Compound, Symmetry, Functional, Result
SiV, "P213, no. 198", r2SCAN meta-GGA, states at the Fermi level per eV per atom of its element (V 3d) 0.72; states at the Fermi level per eV per atom of its element (Si 3p) 0.091
GeLaRhSi, "P21/m, no. 11", r2SCAN meta-GGA, states at the Fermi level per eV per atom of its element (La 5d) 0.68; states at the Fermi level per eV per atom of its element (La 4f) 0.12; states at the Fermi level per eV per atom of its element (Rh 4d) 0.50; states at the Fermi level per eV per atom of its element (Ge 4s) 0.063; states at the Fermi level per eV per atom of its element (Ge 4p) 0.22; states at the Fermi level per eV per atom of its element (Si 3p) 0.33
AsLa6S2Se3, "C2/m, no. 12", r²SCAN+rVV10, states at the Fermi level per eV per atom of its element (La 5d) 0.73; states at the Fermi level per eV per atom of its element (La 4f) 0.16; states at the Fermi level per eV per atom of its element (As 4s) 0.002; states at the Fermi level per eV per atom of its element (As 4p) 0.072; states at the Fermi level per eV per atom of its element (Se 4p) 0.067; states at the Fermi level per eV per atom of its element (S 3p) 0.048
AlBa2Ga3Zn4, "P-4m2, no. 115", r2SCAN meta-GGA, states at the Fermi level per eV per atom of its element (Ba 5d) 0.61; states at the Fermi level per eV per atom of its element (Zn 3d) 0.014; states at the Fermi level per eV per atom of its element (Ga 4s) 0.041; states at the Fermi level per eV per atom of its element (Ga 4p) 0.59; states at the Fermi level per eV per atom of its element (Al 3p) 0.45
Sc4FeAg3, P4/mmm, r2SCAN meta-GGA, states at the Fermi level per eV per atom of its element (Sc 3d) 0.85; states at the Fermi level per eV per atom of its element (Fe 3d) 1.57; states at the Fermi level per eV per atom of its element (Ag 4d) 0.066
AuNNi4, "C2/c, no. 15", r2SCAN meta-GGA, states at the Fermi level per eV per atom of its element (Ni 3d) 0.74; states at the Fermi level per eV per atom of its element (Au 5d) 0.18; states at the Fermi level per eV per atom of its element (N 2p) 0.35
Au3Y4Zn, "Pmm2, no. 25", r2SCAN meta-GGA, states at the Fermi level per eV per atom of its element (Y 4d) 1.11; states at the Fermi level per eV per atom of its element (Au 5d) 0.049; states at the Fermi level per eV per atom of its element (Zn 3d) 0.011
MgRuGe, P4/nmm, r2SCAN meta-GGA, states at the Fermi level per eV per atom of its element (Ru 4d) 0.70; states at the Fermi level per eV per atom of its element (Ge 4s) 0.003; states at the Fermi level per eV per atom of its element (Ge 4p) 0.16
AuIn2Zr3, "P4/mmm, no. 123", r2SCAN meta-GGA, states at the Fermi level per eV per atom of its element (Zr 4d) 1.00; states at the Fermi level per eV per atom of its element (Au 5d) 0.12; states at the Fermi level per eV per atom of its element (In 5s) 0.018; states at the Fermi level per eV per atom of its element (In 5p) 0.19
ordered Mg0.5Zn0.5Ni, "I4/mmm, no. 139", r2SCAN meta-GGA, states at the Fermi level per eV per atom of its element (Ni 3d) 0.27; states at the Fermi level per eV per atom of its element (Zn 3d) 0.008
TaNi3Pd2, Cmmm, r2SCAN meta-GGA, states at the Fermi level per eV per atom of its element (Ta 5d) 0.46; states at the Fermi level per eV per atom of its element (Ni 3d) 0.50; states at the Fermi level per eV per atom of its element (Pd 4d) 0.29
B2Co7La3, "C2/m, no. 12", r2SCAN meta-GGA, states at the Fermi level per eV per atom of its element (La 5d) 0.36; states at the Fermi level per eV per atom of its element (La 4f) 0.069; states at the Fermi level per eV per atom of its element (Co 3d) 0.63; states at the Fermi level per eV per atom of its element (B 2p) 0.15
AlCoCuNi, "F-43m, no. 216", r2SCAN meta-GGA, states at the Fermi level per eV per atom of its element (Co 3d) 0.57; states at the Fermi level per eV per atom of its element (Ni 3d) 0.36; states at the Fermi level per eV per atom of its element (Cu 3d) 0.16; states at the Fermi level per eV per atom of its element (Al 3p) 0.24
BCa2Ir2Sn2, "C2/m, no. 12", r2SCAN meta-GGA, states at the Fermi level per eV per atom of its element (Ca 3d) 0.25; states at the Fermi level per eV per atom of its element (Ir 5d) 0.33; states at the Fermi level per eV per atom of its element (Sn 5s) 0.037; states at the Fermi level per eV per atom of its element (Sn 5p) 0.27; states at the Fermi level per eV per atom of its element (B 2p) 0.14
Pt2RhYZn3Zr2, "Amm2, no. 38", r2SCAN meta-GGA, states at the Fermi level per eV per atom of its element (Y 4d) 0.99; states at the Fermi level per eV per atom of its element (Zr 4d) 1.29; states at the Fermi level per eV per atom of its element (Rh 4d) 0.55; states at the Fermi level per eV per atom of its element (Pt 5d) 0.19; states at the Fermi level per eV per atom of its element (Zn 3d) 0.012
HfN6Sc5, "C2/m, no. 12", r2SCAN meta-GGA, states at the Fermi level per eV per atom of its element (Sc 3d) 0.21; states at the Fermi level per eV per atom of its element (Hf 5d) 0.20; states at the Fermi level per eV per atom of its element (N 2p) 0.039
CaGa3La, "Cmcm, no. 63", r2SCAN meta-GGA, states at the Fermi level per eV per atom of its element (Ca 3d) 0.40; states at the Fermi level per eV per atom of its element (La 5d) 0.86; states at the Fermi level per eV per atom of its element (La 4f) 0.067; states at the Fermi level per eV per atom of its element (Ga 4s) 0.012; states at the Fermi level per eV per atom of its element (Ga 4p) 0.37
GaLa10Si5, "C2, no. 5", r2SCAN meta-GGA, states at the Fermi level per eV per atom of its element (La 5d) 0.96; states at the Fermi level per eV per atom of its element (La 4f) 0.090; states at the Fermi level per eV per atom of its element (Ga 4s) 0.020; states at the Fermi level per eV per atom of its element (Ga 4p) 0.29; states at the Fermi level per eV per atom of its element (Si 3p) 0.16
As2CoPd2Rh, "P-4m2, no. 115", r2SCAN meta-GGA, states at the Fermi level per eV per atom of its element (Co 3d) 0.24; states at the Fermi level per eV per atom of its element (Rh 4d) 0.10; states at the Fermi level per eV per atom of its element (Pd 4d) 0.14; states at the Fermi level per eV per atom of its element (As 4s) 0.025; states at the Fermi level per eV per atom of its element (As 4p) 0.11
Ce3ClGa4, "I4/mcm, no. 140", r2SCAN meta-GGA, states at the Fermi level per eV per atom of its element (Ce 5d) 0.39; states at the Fermi level per eV per atom of its element (Ce 4f) 0.51; states at the Fermi level per eV per atom of its element (Ga 4s) 0.011; states at the Fermi level per eV per atom of its element (Ga 4p) 0.16; states at the Fermi level per eV per atom of its element (Cl 3p) 0.031
Ag2S2SbSe, "Cmc21, no. 36", r²SCAN+rVV10, states at the Fermi level per eV per atom of its element (Ag 4d) 0.13; states at the Fermi level per eV per atom of its element (Sb 5s) 0.31; states at the Fermi level per eV per atom of its element (Sb 5p) 0.23; states at the Fermi level per eV per atom of its element (Se 4p) 0.72; states at the Fermi level per eV per atom of its element (S 3p) 0.38
Au4Zn3Al, I4/mmm, r2SCAN meta-GGA, states at the Fermi level per eV per atom of its element (Au 5d) 0.053; states at the Fermi level per eV per atom of its element (Zn 3d) 0.005; states at the Fermi level per eV per atom of its element (Al 3p) 0.28
Cr4NiTi9, "P63/mmc, no. 194", r2SCAN meta-GGA, states at the Fermi level per eV per atom of its element (Ti 3d) 0.84; states at the Fermi level per eV per atom of its element (Cr 3d) 0.81; states at the Fermi level per eV per atom of its element (Ni 3d) 0.40
SSc2Si, "Cmcm, no. 63", r2SCAN meta-GGA, states at the Fermi level per eV per atom of its element (Sc 3d) 0.72; states at the Fermi level per eV per atom of its element (Si 3p) 0.12; states at the Fermi level per eV per atom of its element (S 3p) 0.065
CHf2InSc, "P4/mmm, no. 123", r2SCAN meta-GGA, states at the Fermi level per eV per atom of its element (Sc 3d) 0.54; states at the Fermi level per eV per atom of its element (Hf 5d) 0.72; states at the Fermi level per eV per atom of its element (In 5s) 0.002; states at the Fermi level per eV per atom of its element (In 5p) 0.018; states at the Fermi level per eV per atom of its element (C 2p) 0.057
C20H8NiS12, "P-1, no. 2", r²SCAN+rVV10, states at the Fermi level per eV per atom of its element (Ni 3d) 0.22; states at the Fermi level per eV per atom of its element (C 2p) 0.048; states at the Fermi level per eV per atom of its element (H 1s) 0.00; states at the Fermi level per eV per atom of its element (S 3p) 0.15
GeTa, "Immm, no. 71", r2SCAN meta-GGA, states at the Fermi level per eV per atom of its element (Ta 5d) 0.36; states at the Fermi level per eV per atom of its element (Ge 4s) 0.004; states at the Fermi level per eV per atom of its element (Ge 4p) 0.046
CuLa2MnN, "P4/mmm, no. 123", r2SCAN meta-GGA, states at the Fermi level per eV per atom of its element (La 5d) 1.03; states at the Fermi level per eV per atom of its element (La 4f) 0.11; states at the Fermi level per eV per atom of its element (Mn 3d) 0.46; states at the Fermi level per eV per atom of its element (Cu 3d) 0.17; states at the Fermi level per eV per atom of its element (N 2p) 0.059
BiLa3Sn4, "I4/mcm, no. 140", r2SCAN meta-GGA, states at the Fermi level per eV per atom of its element (La 5d) 0.77; states at the Fermi level per eV per atom of its element (La 4f) 0.15; states at the Fermi level per eV per atom of its element (Sn 5s) 0.052; states at the Fermi level per eV per atom of its element (Sn 5p) 0.35; states at the Fermi level per eV per atom of its element (Bi 6s) 0.016; states at the Fermi level per eV per atom of its element (Bi 6p) 0.30
CoS2Sb, "R-3m, no. 166", r2SCAN meta-GGA, states at the Fermi level per eV per atom of its element (Co 3d) 0.092; states at the Fermi level per eV per atom of its element (Sb 5s) 0.050; states at the Fermi level per eV per atom of its element (Sb 5p) 0.37; states at the Fermi level per eV per atom of its element (S 3p) 0.042
Ag12Al2Mg5, "C2/m, no. 12", r2SCAN meta-GGA, states at the Fermi level per eV per atom of its element (Ag 4d) 0.035; states at the Fermi level per eV per atom of its element (Al 3p) 0.57
Ni2PdSc4, "R-3m, no. 166", r2SCAN meta-GGA, states at the Fermi level per eV per atom of its element (Sc 3d) 0.69; states at the Fermi level per eV per atom of its element (Ni 3d) 0.41; states at the Fermi level per eV per atom of its element (Pd 4d) 0.18